We ran r2SCAN+U on triclinic nickel(II) metavanadate (absolute temperature 600 K) and found that its frequency below which heat is carried in 100 nm grains (50%) is 83 cm-1 and its frequency below which heat is carried in 100 nm grains (90%) is 298 cm-1.
When LaY2Cu3O6 (space group C2/m) is calculated with HSE, the calculated band gap is 3.90 eV.
When KCoVCl$_6$ (space group No. 5) is calculated with r2SCAN+U+rVV10, the field gradient Vzz (K) is -1.11 ×10²¹ V/m², the field gradient's asymmetry (K) is 0.08, the quadrupole coupling size (K) is 1.62 MHz, the highest NQR line (K) is 0.813 MHz, the field gradient Vzz (Co) is 8.17 ×10²¹ V/m² and the field gradient's asymmetry (Co) is 0.31.
When V4CrAl (space group C2/m) is calculated with r²SCAN, the mean Bader charge (V) is 0.16 e, the mean Bader charge (Cr) is -0.58 e and the mean Bader charge (Al) is -0.04 e.
We ran HSE on Zn6Sn5Sb12 (space group I-43m) and found that its calculated band gap is 0.42 eV.
When Sr$_2$WN$_3$ (space group No. 2) is calculated with r²SCAN, the mean on site force constant (Sr) is 98 N/m, the mean on site force constant (W) is 689 N/m and the mean on site force constant (N) is 224 N/m.
When $\mathrm{In_{Cd}}$ in Cd$_2$ZnSe$_3$ (space group No. 44) (in the growth limit that most favours this defect) is calculated with r2SCAN+rVV10 with HSE06 band edges, the formation energy with Fermi level at valence band top (charge +1) is -1.17 eV and the formation energy with Fermi level at valence band top (charge 0) is 0.52 eV.
When beta-potassium bismuth disulfide is calculated with r2SCAN+rVV10, the field gradient Vzz (K) is -1.51 ×10²¹ V/m², the field gradient's asymmetry (K) is 0.00, the quadrupole coupling size (K) is 2.20 MHz, the highest NQR line (K) is 1.10 MHz, the field gradient Vzz (Bi) is 2.84 ×10²¹ V/m² and the field gradient's asymmetry (Bi) is 0.00.
When rhombohedral ThH2I2 (space group R-3m, No. 166) is calculated with r2SCAN+rVV10, the nearest neighbours (Th–H) is 2.32 Å and the nearest neighbours (H–I) is 2.82 Å.
We ran r²SCAN on Mg$_2$PtIn (space group No. 123) and found that its plasma frequency is 7.14 eV, its rms Fermi velocity is 12.0 ×10⁵ m/s, its resistivity times mean free path is 12.1 ×10⁻¹⁶ Ω m², its lowest plasma frequency is 7.02 eV, its highest plasma frequency is 7.20 eV and its resistivity times mean free path along best axis is 11.8 ×10⁻¹⁶ Ω m².
When Yb$_2$Cu$_3$(TeO$_3$)$_4$Cl$_4$ (space group No. 2) is calculated with HSE, the calculated band gap is 3.39 eV.
We ran r2SCAN with spin–orbit coupling on ordered AgIn$_{0.5}$Ga$_{0.5}$Te$_2$ (space group No. 121) (remark: The undoped crystal's own electrons and holes change the coefficient by 10 μV/K or more up to 10¹⁸ per cm³ at 300 K, up to 10¹⁹ at 600 K and up to 10²⁰ at 900 K, and the second set's often at heavier doping and lower temperature too. Those values, of which some even have their sign reversed, hang on the gap, and on giving electrons and holes the same relaxation time. r2SCAN usually makes a gap too narrow. HSE06 gives these bands a gap of 0.43 eV) and found that its undoped Seebeck coefficient (300 K) is -107 μV/K, its undoped Seebeck coefficient (600 K) is -113 μV/K and its undoped Seebeck coefficient (900 K) is -110 μV/K.
When LaZn3Ge (space group I4mm) is calculated with r²SCAN, the formation energy is -0.54 eV/atom.
When 1L-phosphorene supported on bismuth(0001) is calculated with r2SCAN+rVV10, the unrelaxed work of separation is 0.355 J/m², the spacing is 3.24 Å, the work function of the contact is 4.13 eV and the change of vacuum level on adding the sheet is 0.369 eV.
When ordered ZnSe$_{0.5}$S$_{0.5}$ (space group No. 156) is calculated with r2SCAN shifted to the HSE06 gap, the calculated onset above band gap is 0.08 eV, the onset of direct absorption at 10 per μm is 4.19 eV, the direct absorption at 589 nm is 0.00 per μm and the efficiency of an ideal solar cell 0.5 μm thick by direct absorption is 7.6 %.
We ran r²SCAN on In$_6$AlP$_5$Sb$_2$ (space group No. 160) (-1.2% (0001) biaxial strain) and found that its strain normal to the (0001) plane is 0.677 %.
When C$_{12}$H$_{24}$Cl$_2$CuMn$_2$N$_4$O$_8$ (space group No. 2) is calculated with r2SCAN+rVV10, the Curie Weiss temperature is -338 K.
We ran r²SCAN on HoAs (space group Fm-3m) and found that its colour CIELAB (L*) is 66, its colour CIELAB (a*) is 2, its colour CIELAB (b*) is 1 and its colour CIELAB (C*) is 2.
We ran r²SCAN on Mn$_3$TiS$_6$ (space group No. 146) and found that its shear modulus is 32.9 GPa, its Young's modulus is 87.3 GPa, its Poisson ratio is 0.33, its density is 3.67 g/cm³, its hydrostatic bulk modulus is 84.4 GPa and its universal anisotropy index is 0.06.
We ran r2SCAN+rVV10 on Sr6PN (space group C2/m) and found that its mean Bader charge (P) is -2.18 e and its mean Bader charge (N) is -2.08 e.
We ran r²SCAN on NaSm3GeS7 (space group P63) (at 300 K) and found that its frequency below which heat is carried (50%) is 38 cm-1 and its frequency below which heat is carried (90%) is 87 cm-1.
We ran r²SCAN on barium gadolinium tantalum oxide (Ba$_2$GdTaO$_6$) (space group No. 12) and found that its effective density of valence states at 300 K is 6.7e+19 per cm³, its distance to the next valence band of its spin is 0.00 eV and its distance to the valence top of the other spin is 0.17 eV.
We ran r2SCAN+rVV10 on Ca$_2$SnS$_4$ (space group No. 81) and found that its volume is 26.9 Å³/atom.
We ran r2SCAN and r2SCAN+rVV10 on Sr$_2$AlGeAs (space group No. 11) and found that its electronic permittivity is 12.2, its ionic permittivity is 7.89, its refractive index is 3.50, its birefringence is 0.827, its reflectance below the gap is 0.309 and its electronic polarisability is 27.6 Å³ per formula unit.